DFT results

Compound, Space group, Case, Theory, Remark, Formation energy for E_F in the middle of the band gap [eV]
Y₂(CO₃)₃, I2₁3, "O self-interstitial, defect formation energy minimized over growth conditions", r2SCAN with HSE06 band edges, -, 2.78
Na4Pt3TiO8, C2/m, "O vacancy, site 8j at 0.04 0.26 0.32, in the growth that favours it most", r2SCAN with HSE06 band edges, further charges may be stable, 1.55